Simulation summary

[r²SCAN with HSE06 band edges] BaSrZn2O2Se2 (P3m1), Cr on Zn's site, site 1c at 2/3 1/3 0.77 (remark: further charges may be stable): transition level ε(2+/+) measured from the VBM = 0.82 eV, transition level ε(2+/+) measured down from the CBM = 2.32 eV, transition level ε(+/0) measured from the VBM = 1.59 eV, transition level ε(+/0) measured down from the CBM = 1.55 eV, transition level ε(0/−) measured from the VBM = 2.95 eV, transition level ε(0/−) measured down from the CBM = 0.19 eV